With r2SCAN+rVV10 shifted to the HSE06 gap, we obtain for Tl4Y3PuSe8 [R-3m] a calculated absorption threshold measured from the band-gap energy of 0.90 eV, a direct absorption onset at α = 10 μm⁻¹ of 3.44 eV, an α at 589 nm (direct transitions only) of 0.10 per μm and an ideal solar cell efficiency for a 0.5 μm thick absorber with direct absorption only of 9.4 %. With r2SCAN+rVV10 shifted to the HSE06 gap, we obtain for CrMo2Se2S4 [R3m] a calculated absorption threshold measured from the band-gap energy of 0.57 eV, a direct absorption onset at α = 10 μm⁻¹ of 0.83 eV, an α at 589 nm (direct transitions only) of 15 per μm and an ideal solar cell efficiency for a 0.5 μm thick absorber with direct absorption only of 1.5 %. Calculations on RbSiHSe3 [C2/m] with r2SCAN+rVV10 shifted to the HSE06 gap yield a calculated absorption threshold measured from the band-gap energy of 0.54 eV, a direct absorption onset at α = 10 μm⁻¹ of 3.67 eV, an α at 589 nm (direct transitions only) of 0.00 per μm and an ideal solar cell efficiency for a 0.5 μm thick absorber with direct absorption only of 2.7 %. With r2SCAN+rVV10 shifted to the HSE06 gap, we obtain for PbPtCl6 [R-3m] a calculated absorption threshold measured from the band-gap energy of 0.23 eV, a direct absorption onset at α = 10 μm⁻¹ of 3.42 eV, an α at 589 nm (direct transitions only) of 0.00 per μm and an ideal solar cell efficiency for a 0.5 μm thick absorber with direct absorption only of 6.9 %. With r2SCAN+rVV10 shifted to the HSE06 gap, we obtain for K3TaPo2Se2 [Fmm2] a calculated absorption threshold measured from the band-gap energy of 0.03 eV, a direct absorption onset at α = 10 μm⁻¹ of 2.56 eV, an α at 589 nm (direct transitions only) of 2.7 per μm and an ideal solar cell efficiency for a 0.5 μm thick absorber with direct absorption only of 22.9 %. Calculations on La2Ti2O5Se2 [C2/m] with r2SCAN shifted to the HSE06 gap yield a calculated absorption threshold measured from the band-gap energy of 0.37 eV, a direct absorption onset at α = 10 μm⁻¹ of 3.23 eV, an α at 589 nm (direct transitions only) of 1.1 per μm and an ideal solar cell efficiency for a 0.5 μm thick absorber with direct absorption only of 18.7 %. With r2SCAN+U+rVV10 shifted to the HSE06 gap, we obtain for CsTiBr3 [C2/m] a calculated absorption threshold measured from the band-gap energy of 0.33 eV, a direct absorption onset at α = 10 μm⁻¹ of 2.76 eV, an α at 589 nm (direct transitions only) of 0.00 per μm and an ideal solar cell efficiency for a 0.5 μm thick absorber with direct absorption only of 8.2 %. With r2SCAN+rVV10 shifted to the HSE06 gap, we obtain for Cs4RhO4 [I4/m] a calculated absorption threshold measured from the band-gap energy of 0.43 eV, a direct absorption onset at α = 10 μm⁻¹ of 3.11 eV, an α at 589 nm (direct transitions only) of 0.00 per μm and an ideal solar cell efficiency for a 0.5 μm thick absorber with direct absorption only of 3.4 %. Calculations on ICl [P2_1/c] with r2SCAN+rVV10 shifted to the HSE06 gap yield a calculated absorption threshold measured from the band-gap energy of 0.21 eV, a direct absorption onset at α = 10 μm⁻¹ of 3.08 eV, an α at 589 nm (direct transitions only) of 0.00 per μm and an ideal solar cell efficiency for a 0.5 μm thick absorber with direct absorption only of 11.0 %. Calculations on FrCuCl3 [C2/c] with r2SCAN+rVV10 shifted to the HSE06 gap yield a calculated absorption threshold measured from the band-gap energy of 0.01 eV, a direct absorption onset at α = 10 μm⁻¹ of 2.94 eV, an α at 589 nm (direct transitions only) of 0.00 per μm and an ideal solar cell efficiency for a 0.5 μm thick absorber with direct absorption only of 7.5 %. Calculations on Nb3I7Br [Cm] with r2SCAN+rVV10 shifted to the HSE06 gap yield a calculated absorption threshold measured from the band-gap energy of 0.10 eV, an α at 589 nm (direct transitions only) of 6.0 per μm and an ideal solar cell efficiency for a 0.5 μm thick absorber with direct absorption only of 26.1 %. With r2SCAN+rVV10 shifted to the HSE06 gap, we obtain for CaTe [P6_3/mmc] a calculated absorption threshold measured from the band-gap energy of 0.68 eV, a direct absorption onset at α = 10 μm⁻¹ of 3.56 eV, an α at 589 nm (direct transitions only) of 0.00 per μm and an ideal solar cell efficiency for a 0.5 μm thick absorber with direct absorption only of 3.5 %.